First-principles data

| Compound | Symmetry | Case | Functional | r2SCAN plasma frequency [eV] |
|---|---|---|---|---|
| PdAgAu | I41/amd | spin-orbit: if heavy | the bands' velocities (r2SCAN, with PBEsol's spin-orbit correction) | 5.25 |
| TaPt2 | Cmcm | spin-orbit: if heavy | the bands' velocities (r2SCAN, with PBEsol's spin-orbit correction) | 4.08 |